1. K2SO4 (100)/ZnGa2O4 (111) heterojunction: r2SCAN+rVV10 with HSE06 band edges valence offset (film less substrate) -1.41 eV, conduction offset (film less substrate) 1.75 eV
2. AlP (110)/GaAs (110) heterojunction: r2SCAN+rVV10 valence offset (film less substrate) -1.15 eV
3. R-3m RbLaSe2(10-11) on P-3m1 SrMg2As2(10-11), fit 2: r2SCAN+rVV10 with HSE06 band edges valence offset (film less substrate) -1.10 eV, conduction offset (film less substrate) -0.0895 eV
4. MgCl2 (0001)/cubic HfO2 (111) heterojunction: r2SCAN+rVV10 with HSE06 band edges valence offset (film less substrate) -1.49 eV, conduction offset (film less substrate) 0.0816 eV
5. cubic CdS (110)/CuGaTe2 (110) heterojunction: r2SCAN+rVV10 valence offset (film less substrate) -1.68 eV
6. NaErS2 (10-14)/Ge (100) heterojunction: r2SCAN+rVV10 with HSE06 band edges (remark: 4f levels left out) valence offset (film less substrate) -2.63 eV, conduction offset (film less substrate) -0.159 eV
7. SrTiO3 (100)/RuP2 (101) heterojunction: r2SCAN+rVV10 with HSE06 band edges valence offset (film less substrate) -2.36 eV, conduction offset (film less substrate) -0.0726 eV
8. CsAu (100)/Sr3Ti2O7 (001) heterojunction: r2SCAN+rVV10 with HSE06 band edges valence offset (film less substrate) 0.77 eV, conduction offset (film less substrate) -1.61 eV
9. La2O2Se (01-11)/Cs2S (001) heterojunction: r2SCAN+rVV10 with HSE06 band edges valence offset (film less substrate) -0.38 eV, conduction offset (film less substrate) -0.34 eV
10. OsAl2 (101)/Si3Ge (112) [diamond structure (110)] heterojunction: r2SCAN+rVV10 with HSE06 band edges valence offset (film less substrate) 0.165 eV, conduction offset (film less substrate) 0.374 eV
11. CdZnTe2 (100) [zincblende (110)]/AgAlTe2 (110) heterojunction, fit 4: r2SCAN+rVV10 with dielectric-dependent hybrid r2SCAN band edges (remark: this method missed its lab check) valence offset (film less substrate) 0.08 eV, conduction offset (film less substrate) -0.39 eV
12. ZnSnAs2 (110)/CdSnP2 (110) heterojunction: r2SCAN+rVV10 with HSE06 band edges (remark: not checked against measurements) valence offset (film less substrate) 0.44 eV, conduction offset (film less substrate) -0.12 eV
13. P42/mmc PtS(101) on C2/c Rb2PaF7(20-1): r2SCAN+rVV10 with HSE06 band edges valence offset (film less substrate) 4.88 eV, conduction offset (film less substrate) 0.518 eV
14. Sb2S3 (100)/AgGaTe2 (101) heterojunction: r2SCAN+rVV10 with HSE06 band edges valence offset (film less substrate) -1.01 eV, conduction offset (film less substrate) -0.29 eV
15. GaS (0001)/AlF3 (0001) heterojunction: r2SCAN+rVV10 with HSE06 band edges valence offset (film less substrate) 8.36 eV, conduction offset (film less substrate) -0.111 eV
16. SrTiO3 (100)/InGa3N4 (010) [wurtzite (11-20)] heterojunction: r2SCAN+rVV10 with HSE06 band edges valence offset (film less substrate) -1.15 eV, conduction offset (film less substrate) 0.00 eV